Calculated properties

| crystal | symmetry | theory | result |
|---|---|---|---|
| Pu3Br3Cl5 | #189 | r²SCAN+rVV10 | ΔE_hull 93 meV/atom; cohesive energy per atom 4.22 eV atom⁻¹; ρ 5.06 g/cm3; formation energy with SOC -2.146 eV atom⁻¹ |
| K2AuAsI6 | #146 | r²SCAN+rVV10 | ΔE_hull 55 meV/atom; cohesive energy per atom 2.46 eV atom⁻¹; ρ 4.79 g/cm3; formation energy with SOC -0.697 eV atom⁻¹ |
| RbKMnO4 | #62 | r²SCAN+U | ΔE_hull 0.0 meV/atom; ρ 3.35 g/cm3 |
| C7H6O2 | P21/c | r²SCAN+rVV10 | ΔE_hull 215 meV/atom; cohesive energy per atom 5.17 eV atom⁻¹; ρ 1.47 g/cm3 |